Computed values

When half-Heusler NbIrSn is calculated with PBEsol+DMFT, the largest lasting moment of a d shell in the paramagnet is 0.000 μB and the largest instantaneous moment of a d shell is 1.710 μB.
We ran r2SCAN+rVV10 on GaSiAsS (P3m1) (at 600 K) and found that its median speed (heat carriers along the best direction) is 2.3 km/s and its median lifetime (heat carriers along the best direction) is 17 ps.